r²SCAN+rVV10 gives Ba2IrSi in R3m a layer strain when freed of 1.2 %, a layer spacing in the crystal of 9.00 Å and a shortest contact between layers of 5.09 Å.